Calculated properties

At the r2SCAN+rVV10 level, In(101) on LaPO4(010) (monazite structure) (remark: this method failed a lab check: a work of adhesion's change between two substrates) shows a reversible work per unit area to separate the interface into two free surfaces of 0.39 J/m^2, a W_ad (capped at 2γ_metal) of 0.39 J/m^2 and a contact angle θ of 104 degrees.

According to r2SCAN+rVV10, tetragonal ThOSe (001) with a trigonal Pr2O3 (0001) overlayer has a work per unit area to separate the interface into two free surfaces of 0.39 J/m^2, a shortest interatomic distance across the interface of 3.10 Å and an interface dipole barrier of -0.19 eV.

According to r2SCAN+rVV10, orthorhombic IrGe (001) with a CaF2-type NiSi2 (110) overlayer has a work per unit area to separate the interface into two free surfaces of 2.34 J/m^2, a shortest interatomic distance across the interface of 2.27 Å and a V_CPD of -0.10 eV.

At the r2SCAN+rVV10 level, tetragonal ZnCN2 (110) with a trigonal CaMg2N2 (10-11) overlayer shows a work per unit area to separate the interface into two free surfaces of 1.07 J/m^2, a shortest interatomic distance across the interface of 2.01 Å and an interface dipole barrier of -2.39 eV.

At the r2SCAN+rVV10 level, cubic NaBr (100) with a cubic TiN (100) overlayer (remark: this method failed a lab check: work of separation) shows a work per unit area to separate the interface into two free surfaces of 0.360 J/m^2.

At the r2SCAN+rVV10 level, orthorhombic SrSnO3 (010) with a tetragonal Ga2AsP (001) [zincblende (100)] overlayer, fit 3 shows a work per unit area to separate the interface into two free surfaces of 1.69 J/m^2, a shortest interatomic distance across the interface of 1.83 Å and an interface dipole barrier of -0.250 eV.

According to r2SCAN+rVV10, Au(111) on In2O3(01−12) (corundum structure) (remark: this method failed a lab check: a work of adhesion's change between two substrates) has a reversible work per unit area to separate the interface into two free surfaces of 1.27 J/m^2, a W_ad (capped at 2γ_metal) of 1.27 J/m^2 and a contact angle θ of 88 degrees.

According to r2SCAN+rVV10, hexagonal InGaO3 (0001) with a high-temperature BaGeO3 (001) overlayer has a work per unit area to separate the interface into two free surfaces of 1.17 J/m^2, a shortest interatomic distance across the interface of 1.91 Å and an interface dipole barrier of -1.45 eV.

At the r2SCAN+rVV10 level, Fddd TiSi2(111) on Fm-3m NiO(100) (remark: this method failed a lab check: work of separation) shows a work per unit area to separate the interface into two free surfaces of 1.35 J/m^2.

According to r2SCAN+rVV10, tetragonal CuGaS2 (110) with a tetragonal Si3Ge (112) [diamond structure (110)] overlayer has a reversible work per unit area to separate the interface into two free surfaces of 2.02 J/m^2 and a shortest interatomic distance across the interface of 2.22 Å.

At the r2SCAN+rVV10 level, cubic ZnS (110) with a trigonal Te (10-10) overlayer shows a work per unit area to separate the interface into two free surfaces of 0.22 J/m^2, a shortest interatomic distance across the interface of 2.99 Å and an interface dipole barrier of -0.30 eV.

At the r2SCAN+rVV10 level, hexagonal WC (10-10) with a tetragonal WB (001) overlayer shows a work per unit area to separate the interface into two free surfaces of 4.90 J/m^2, a shortest interatomic distance across the interface of 1.64 Å and a V_CPD of -0.791 eV.